Computed values

We ran r2SCAN+rVV10 on AgCuI2 (I-42d) and found that its E_form is -0.20 eV per atom.

We ran r2SCAN on F on O's site next to interstitial O in α-Al2O3 (R-3c) (remark: the host may rearrange around F_O–O_i(+2); the host may rearrange around F_O–O_i(+1)) and found that its (+2/+1) thermodynamic transition level above the valence band edge is 0.24 eV.